With r2SCAN, we obtain for Au3InBi (P21/m, No. 11) a main component Vzz of the EFG tensor at In of -3.12 ×10²¹ V/m², an In quadrupolar asymmetry parameter ηQ of 0.14, a magnitude of the In quadrupole coupling constant of 58.2 MHz, a highest In NQR frequency of 9.68 MHz, a main component Vzz of the EFG tensor at Bi of 28.1 ×10²¹ V/m² and a Bi quadrupolar asymmetry parameter ηQ of 0.36. Calculations on LaRhPtIn2 (P4/nmm, No. 129) with r2SCAN yield a main component Vzz of the EFG tensor at La of 1.94 ×10²¹ V/m², a La quadrupolar asymmetry parameter ηQ of 0.00, a magnitude of the La quadrupole coupling constant of 9.68 MHz, a highest La NQR frequency of 2.07 MHz, a main component Vzz of the EFG tensor at Rh of 5.78 ×10²¹ V/m² and a Rh quadrupolar asymmetry parameter ηQ of 0.00.